ScAlCO (space group R-3m, No. 166)
functional: HSE06 hybrid DFT
calculated min. direct gap: 2.42 eV
calculated band-gap energy (incl. SOC): 1.17 eV

Ba$_{2}$CuO$_{2}$I$_{2}$ (space group I4/mmm, No. 139)
functional: r2SCAN+rVV10
calculated min. direct gap: 0.58 eV
calculated band-gap energy (incl. SOC): 0.00 eV